Calculated properties

calcium iridate (P6₃22, no. 182), 4 GPa by r2SCAN → density of states within about 0.2 eV of the Fermi level 0.526 states/eV per atom
CaMnF6 (R-3) by r2SCAN+U → isochoric specific heat at 298 K 0.770 J/(g K)
CaSnO3 (R-3), interstitial O by HSE06 (remark: further charges may be stable) → transition level above valence band (+3/+2) 0.13 eV, transition level below conduction band (+3/+2) 4.67 eV, transition level above valence band (+2/+1) 0.62 eV, transition level below conduction band (+2/+1) 4.17 eV, transition level above valence band (+1/0) 1.11 eV, transition level below conduction band (+1/0) 3.68 eV
MnCo₄Ge₆(110) surface (I-42m, no. 121), top layer MnCo₂Ge₂, then Ge by r2SCAN → work function 4.73 eV
UCuAs2 (P4/nmm) by r2SCAN → density 9.87 g/cm³, cohesive energy 4.45 eV/atom [experiment: density = 10.04 g/cm³ (tetragonal)]
CdCN₂(01-12)/Ag₄SiO₄(111) interface by r2SCAN+rVV10 → work of separation 0.787 J/m², shortest distance across 2.13 Å, interface dipole -0.130 eV
Gd₂NpN₄ (Pbam, no. 55) by r2SCAN → energy above hull 0.0 meV/atom, cohesive energy 6.17 eV/atom, density 10.01 g/cm³, formation energy with spin-orbit coupling -1.694 eV/atom
CaHfP (P4/nmm, no. 129) by WC → density of states within about 0.2 eV of the Fermi level 0.351 states/eV per atom
WMoO6 (R3) by r2SCAN → magnetic moment 0.00 μB/atom
Rb₂TaSCl₅ (I4mm, no. 107) by r2SCAN+rVV10 → energy above hull 0.0 meV/atom, cohesive energy 4.11 eV/atom, density 3.79 g/cm³, formation energy with spin-orbit coupling -1.924 eV/atom
In₄GeS₄ (Pa-3, no. 205), p-type conduction by HSE06 → Seebeck coefficient at 900 K (doping 1e+18 per cm³) 716 μV/K, Seebeck coefficient at 900 K (doping 1e+19 per cm³) 518 μV/K, Seebeck coefficient at 900 K (doping 1e+20 per cm³) 320 μV/K, Seebeck coefficient at 900 K (doping 1e+21 per cm³) 126 μV/K
LaInO3 (P63/mmc) by r2SCAN → mean Bader charge (La) 2.16 e, mean Bader charge (In) 1.88 e, mean Bader charge (O) -1.35 e
monoclinic chromic iodide by r2SCAN + spin-orbit coupling → magnetic anisotropy constant 0.37 MJ/m³, magnetic anisotropy energy 0.32 meV per magnetic atom, magnetic anisotropy field 3.7 T, magnetic hardness parameter 2.70, bound on the energy product 13 kJ/m³, spin magnetisation 0.25 T [experiment: CrI3 (P3112): magnetic anisotropy constant = 0.31 MJ/m³ (1.5 K, K1), saturation magnetisation = 0.269 T]
La₁₁Zn₄Al₉ (Cmmm, no. 65) by r2SCAN → plasma frequency 2.15 eV, rms Fermi velocity 2.83 ×10⁵ m/s, resistivity times mean free path 33.0 ×10⁻¹⁶ Ω m², lowest plasma frequency 1.51 eV, highest plasma frequency 2.87 eV, resistivity times mean free path along best axis 18.2 ×10⁻¹⁶ Ω m²
TlN₂F (Cm, no. 8) by r2SCAN+rVV10 → nearest neighbours (N–N) 1.09 Å, nearest neighbours (Tl–F) 2.45 Å
Ti2V2Ga (C2/m) by r2SCAN → magnetic moment 0.00 μB/atom
La₈AsP₃Te₄ (R-3m, no. 166) by r2SCAN+rVV10 → field gradient Vzz (As) 1.04 ×10²¹ V/m², field gradient's asymmetry (As) 0.00, quadrupole coupling size (As) 7.81 MHz, highest NQR line (As) 3.91 MHz, field gradient Vzz (P) 0.40 ×10²¹ V/m², field gradient's asymmetry (P) 0.07
HgCdS₂ (Pna2₁, no. 33), Cd self-interstitial by HSE06 (remark: further charges may be stable) → transition level above valence band (+2/+1) 1.29 eV, transition level below conduction band (+2/+1) 0.03 eV, transition level above valence band (+1/0) 1.32 eV, transition level below conduction band (+1/0) 0.00 eV
Mg₂Cd₃S₂Se₃ (R3m, no. 160) by PET-OMAD-S (machine-learned potential) → lowest optical phonon at the zone centre (negative if imaginary) 24.31 cm⁻¹
Sc₂HfZn₂ (Cmcm, no. 63) by r2SCAN → volume 19.1 Å³/atom
corundum-type gallium sesquioxide, n-type conduction by r2SCAN + spin-orbit coupling → Seebeck coefficient at 600 K (doping 1e+18 per cm³) -407 μV/K, Seebeck coefficient at 600 K (doping 1e+19 per cm³) -217 μV/K, Seebeck coefficient at 600 K (doping 1e+20 per cm³) -72 μV/K
MnNi₉Al₂ (P4/mmm, no. 123) by r2SCAN → width of hyperbolic range 0.00 eV, mean interband ε2 from 800 to 2500 nm 44
zinc fluorotitanate (Fm-3m, no. 225), -1.5% biaxial strain parallel to (001) by PBEsol → lowest optical phonon at the zone centre (negative if imaginary) -76.89 cm⁻¹, mean electronic relative permittivity 2.523, long-wavelength refractive index (mean over directions) 1.588, birefringence (extraordinary less ordinary index) 0.003
Rb₂PdTe₃O₁₂ (R-3m, no. 166) by r2SCAN → field gradient Vzz (Rb) 1.12 ×10²¹ V/m², field gradient's asymmetry (Rb) 0.00, quadrupole coupling size (Rb) 3.61 MHz, highest NQR line (Rb) 1.80 MHz, field gradient Vzz (Te) -18.3 ×10²¹ V/m², field gradient's asymmetry (Te) 0.13